Simulation summary

Calculations on MgSnP2 (I-42d) with AMSET without the carriers' screening of phonons (r²SCAN's bands fitted to HSE06's, with spin-orbit coupling) yield an AMSET-calculated hole mobility μ_h at 300 K of 111 cm²/Vs, an AMSET power factor S²σ at optimal hole doping at 300 K of 14.1 μW/(cm K²), an AMSET-predicted Seebeck coefficient α at n_h = 10¹⁹ cm⁻³ and T = 300 K of 280 μV/K, a peak p-type ZT at 300 K with an assumed lattice thermal conductivity of 0.25, a second-best-axis μ_p at 300 K computed with AMSET of 94 cm²/Vs and a hole POP scattering rate at 300 K (undoped crystal) of 23.4 per ps.